Computed values

r2SCAN gives C<sub>3</sub>Y<sub>5</sub> [R-3m, No. 166] (remark: the magnetic order is undecided) a net magnetic moment of 1.30 μB per formula unit.
r2SCAN predicts that Na<sub>4</sub>NiO<sub>4</sub> [P4<sub>2</sub>/nmc, No. 137] has a net magnetic moment of 4.00 μB/formula unit.
r2SCAN predicts that ScAlO3 [C2/m] has a net magnetic moment of 0.00 μB/formula unit.
r2SCAN+rVV10 predicts that β-stannous selenide has a net moment of 0.00 μB per formula unit.